* cubic CeOs4Sb12 (Im-3): r²SCAN average QTAIM charge of Ce 1.56 e, average QTAIM charge of Os -0.71 e, average QTAIM charge of Sb 0.11 e
* tetragonal Ta3Mo2 (I4/mmm): r²SCAN ħω_p 7.04 eV, root mean square (RMS) electron velocity on the Fermi surface 6.09 ×10⁵ m/s, resistivity–mean free path product (ρλ) 6.85 ×10⁻¹⁶ Ω m², ωp,min 6.12 eV, highest plasma frequency ωp in any direction 7.46 eV, product of bulk resistivity and mean free path (ρ0λ) along the optimal axis 6.01 ×10⁻¹⁶ Ω m²